Simulation summary

r2SCAN+U gives rhombohedral Bi₂FeInO₆ in R3, no. 146 (at T = 300 K) a median MFP of heat-carrying phonons of 39 nm, a median group velocity of heat-carrying phonons of 2.3 km/s and a median relaxation time of heat-carrying phonons of 14 ps.
MACE-MPA-0 (machine-learned potential) gives a (112̄0) slab of rhombohedral Mg₂Pb₂SnS₅ in R3̄m, no. 166 (film thickness 5.9 Å) a surface energy γ of 0.42 J/m^2.
B1WC gives AgGaTe2 in P-4m2 a computed E_g of 0.53 eV. In the lab, AgGaTe2 (chalcopyrite, I-42d) shows a band gap of 1.32 eV (298 K, direct).
r2SCAN with HSE06 band edges gives nitrogen substituting for oxygen (NO) in burpalite (Na₂CaZrSi₂O₇F₂) (Wyckoff position 4e at (0.13, 0.65, 0.84)) a number of singly occupied orbitals in the +1 charge state of 2, a number of singly occupied orbitals in the 0 charge state of 1 and a number of singly occupied orbitals in the -1 charge state of 0.00.
r2SCAN predicts that Sc3MgS in Pm-3m has a reflectance at a wavelength of 450 nm of 44 %, a reflectance at a wavelength of 550 nm of 53 %, a reflectance at a wavelength of 633 nm of 50 % and a reflectance at a wavelength of 650 nm of 50 %.
r2SCAN+rVV10 with HSE06 band edges gives TiSi₂(010) (Fddd)/Bi₂O₃(101̄) (remark: this method failed a lab check: a barrier's change between two metals on one substrate) a hole Schottky barrier of 2.09 eV.
r2SCAN gives the (110) surface of AgCd2GaS4 in Pmn21 (ending in Ag over S) a direction-averaged surface stress (tensile positive) of -0.2 N/m.
r2SCAN gives Cr2IrN in R3m a shortest Cr–N bond length of 2.00 Å and a shortest Cr–Ir bond length of 2.65 Å.
PBEsol+D3(BJ) predicts that a (110) slab of tetragonal Ga₂SiS in I4̄2d, no. 122 (film thickness 7.8 Å) has a computed E_g of 1.11 eV.
r2SCAN predicts that tetragonal NiPd₃Cu₄ in P4/mmm, no. 123 has an imaginary part of the interband dielectric function at 0.5 eV of 42, an imaginary part of the interband dielectric function at 0.75 eV of 35, an imaginary part of the interband dielectric function at 1 eV of 38, an imaginary part of the interband dielectric function at 1.25 eV of 32, an imaginary part of the interband dielectric function at 1.5 eV of 29 and an imaginary part of the interband dielectric function at 2 eV of 18.
r2SCAN predicts that tetragonal Ba₂Ga₇Si in P4̄m2, no. 115 has a λ_dip (reflectance) of 520 nm and a dip reflectance of 58 %.
r2SCAN with HSE06 band edges predicts that titanium substituting for hafnium (TiHf) in m-hafnium oxide (remark: further charges may be stable) has a (0/1-) thermodynamic transition level above the valence band edge of 3.93 eV, a (0/1-) thermodynamic transition level below the conduction band edge of 1.76 eV and a (1-/2-) thermodynamic transition level above the valence band edge of 5.03 eV.
r2SCAN predicts that Cr2GeC MAX phase in P63/mmc has a CIE L* of 75, a yellowness (b*) of -1 and a chroma (C*_ab) of 2.
r2SCAN+rVV10 predicts that amorphous Zr₀.₇Pb₀.₃O₁.₇ (remark: a learned potential made the glass) has a density of 6.417 g/cc, an elastic modulus of 85.939 GPa, a mean cation coordination number of 5.928, a mean nearest-neighbour bond distance of 2.213 Å and a ΔE_form of -3.101 eV per atom.
r2SCAN predicts that a (110) slab of cubic ordered Hf₀.₇₅Ti₀.₂₅N in Pm3̄m, no. 221 (outermost layer a half-occupied layer of Hf₂N₂, subsurface HfTiN₂) has a vertical relaxation of surface hafnium (negative towards the centre of the slab) of -0.21 Å and a vertical relaxation of surface nitrogen (negative towards the centre of the slab) of -0.10 Å.
WC predicts that tellurium substituting for selenium (TeSe) in hexagonal Zr₂Se in P6₃/mmc, no. 194 (1-in-8 replacement) has a density of states N(E) averaged over approximately E_F ± 0.4 eV of 0.617 states/eV per atom.
r2SCAN gives double perovskite Ca₂LuNbO₆ an energy above the convex hull of 0.0 meV per atom, an E_coh per atom of 6.60 eV per atom and a density of 5.77 g/cc.
HSE06 gives monoclinic Li₂CdSiS₂Se₂ in Pm, no. 6 a computed E_g of 3.02 eV.
r2SCAN predicts that monoclinic HfIn in P2/m, no. 10 has a density of states at the Fermi level of 0.72 per eV per atom.
HSE06+D3(BJ) predicts that monoclinic SbS₂ in C2/m, no. 12 has a computed E_g of 1.81 eV.
r2SCAN+rVV10 predicts that monoclinic BaLaAlTe₄ in P2₁/m, no. 11 has a b-axis hole effective mass of 0.19 m0, a hole effective mass perpendicular to the bc plane of 1.6 m0 and a hole effective mass along the c axis of 2.2 m0.
r2SCAN+rVV10 predicts that tetragonal Fr₂SeI₄ in I4/mmm, no. 139 has a ⟨V_Bader⟩(Fr) of 44.6 Å³, a ⟨V_Bader⟩(Se) of 30.5 Å³ and a ⟨V_Bader⟩(I) of 51.5 Å³.
r2SCAN predicts that monoclinic Mg₃AuBi in P2₁/m, no. 11 has an imaginary part of the interband dielectric function at 3 eV of 15 and an imaginary part of the interband dielectric function at 5 eV of 4.2.
r2SCAN+rVV10 shifted to the HSE06 gap gives InGa2As3 in Cc a principal index of refraction at λ = 589 nm with vibration direction 21° from c of 3.81, an index of refraction along b at a wavelength of 589 nm of 3.81 and a n (λ = 589 nm, E at 40° to a) of 3.82.
r2SCAN predicts that monoclinic CoRhSe₄ in P2₁/c, no. 14 has a net magnetic moment μ of 0.32 Bohr magnetons per atom.
DD-RSH-CAM gives a sulfur monovacancy (VS) in monoclinic NdEr₃S₆ in P2₁/m, no. 11 (Wyckoff position 2e at (0.48, 0.25, 0.11)) (remark: further charges may be stable; 4f levels left out) a (2+/1+) thermodynamic transition level above the valence band edge of 1.95 eV, a (2+/1+) thermodynamic transition level below the conduction band edge of 0.16 eV, a (1+/0) thermodynamic transition level above the valence band edge of 2.07 eV and a (1+/0) thermodynamic transition level below the conduction band edge of 0.04 eV.
r2SCAN predicts that Ba2Y(CO3)2F3 in Pbcn has a static k value of 8.7.
r2SCAN gives a (101̄0) slab of hexagonal Zr₅Pb₃Si in P6₃/mcm, no. 193 a surface energy γ of 1.29 J/m^2.
PBEsol gives K2InGaS4 in Pc a V/N of 26.6 A^3/atom.
r2SCAN with HSE06 band edges predicts that interstitial lutetium (Luᵢ) in rhombohedral RbLuO₂ in R3̄m, no. 166 (remark: further charges may be stable) has an E_ZPL (hole capture, initial charge +1) of 2.87 eV, a reorganization energy for hole capture by the q = +1 defect of 0.51 eV, a mean phonon energy E_ph for capture of a hole by the +1 charge state of 61 meV, a lower bound on the Huang–Rhys factor S for hole capture in charge state +1 of 8.3 and an E_em (radiative h⁺ capture, initial charge +1) of 2.36 eV.
r2SCAN gives cubic SrCaAgAu in F4̄3m, no. 216 a real permittivity ε′ at 633 nm of -0.48 and a dielectric loss factor ε″ at 633 nm wavelength of 6.7.
r2SCAN+rVV10 gives monoclinic K₃InNp₂S₆ in C2/m, no. 12 a n(K 3p) per atom summed over filled states of 6.0, a band center ε_3p − E_VBM of occupied K states of -14.59 eV, a n(In 5s) per atom summed over filled states of 0.9, a band center ε_5s − E_VBM of occupied In states of -6.95 eV, a n(In 5p) per atom summed over filled states of 1.5 and a n(Np 6d) per atom summed over filled states of 1.9.